Calculated properties

formula  symmetry  functional  R at λ = 450 nm [%]  R at λ = 550 nm [%]  R at λ = 633 nm [%]  R at λ = 650 nm [%]
SrMgInGe$_2$  I-4m2, #119  r²SCAN  56  52  50  49